First-principles data

At the hybrid DFT (HSE06) level, the gadolinium sulfide Gd₂S₃ (space group Pnma) shows a net magnetic moment of 0.00 μB per formula unit. At the DFT (r2SCAN) level, Y₃Ni₂Sn₃ intermetallic (space group Cmcm) shows a net magnetic moment of 0.00 μB per formula unit. According to DFT (r2SCAN), PdAsS (space group Pmn21) has a net magnetic moment of 0.00 μB per formula unit. At the DFT (PBEsol) level, Fe4N (space group I4/mmm) shows a net magnetic moment of 7.88 μB per formula unit. According to hybrid DFT (HSE06), Mg₂GeO₄ (space group P4₁22) has a net magnetic moment of 0.00 μB per formula unit. At the DFT (r2SCAN) level, SnHPO₃ (space group Cmce) shows a net magnetic moment of 0.00 μB per formula unit. According to hybrid DFT (HSE06), MoFr₂OCl₅ (space group I4mm) (remark: other calculations of this phase find no net moment) has a net magnetic moment of 1.00 μB per formula unit. At the DFT (r2SCAN) level, AgIn5Hf2(BO3)8 (space group P63/m) shows a net magnetic moment of 0.00 μB per formula unit. At the r2SCAN+U level, Ca2NiTe4O10Cl2 (space group P-1) shows a net magnetic moment of 2.00 μB per formula unit. According to DFT (r2SCAN), TiIr (space group Cmcm) has a net magnetic moment of 0.00 μB per formula unit. According to r2SCAN+rVV10, the calcium yttrium sulfide CaY₂S₄ (space group Cmmm) has a net magnetic moment of 0.00 μB per formula unit. At the DFT (r2SCAN) level, Cs₂ThAs₂O₈ (space group I4₁/amd) shows a net magnetic moment of 0.00 μB per formula unit. At the DFT (r2SCAN) level, Hf₃Cr₂Ga₆ intermetallic (space group Pmmn) shows a net magnetic moment of 0.00 μB per formula unit. According to MS2, CsCl-type CoSi (space group Pm-3m) has a net magnetic moment of 0.93 μB per formula unit. At the DFT (r2SCAN) level, Ca2CrRe2O12 (space group C2/c) shows a net magnetic moment of 0.00 μB per formula unit. At the DFT (r2SCAN) level, Y3Zn (space group Pnma) shows a net magnetic moment of 1.0 μB per formula unit. At the DFT (r2SCAN) level, the dysprosium hafnium nitride DyHf₄N₆ (space group C2/m) (remark: 4f moments left out) shows a net magnetic moment of 0.00 μB per formula unit. At the DFT (r2SCAN) level, RbB₃O₅ (space group P2₁2₁2₁) shows a net magnetic moment of 0.00 μB per formula unit. At the DFT (r2SCAN) level, Ta₂CoNi₂ intermetallic (space group I4/mmm) shows a net magnetic moment of 0.00 μB per formula unit. At the DFT (r2SCAN) level, the strontium cobalt niobium oxide Sr₃CoNb₂O₉ (space group C2) (remark: another spin order may be lower) shows a net magnetic moment of 3.0 μB per formula unit. According to r2SCAN+U, the lithium manganese oxide Li₃Mn₄O₈ (space group P2) has a net magnetic moment of 15.0 μB per formula unit. According to DFT (r2SCAN), the hafnium niobium cobalt silicide HfNbCoSi₂ (space group C2/m) has a net magnetic moment of 0.00 μB per formula unit. According to optB86b-vdW, SrTl₂ intermetallic (space group P6₃/mmc) has a net magnetic moment of 0.00 μB per formula unit. According to DFT (PBEsol), CdCo2AsP (space group I4mm) has a net magnetic moment of 0.44 μB per formula unit.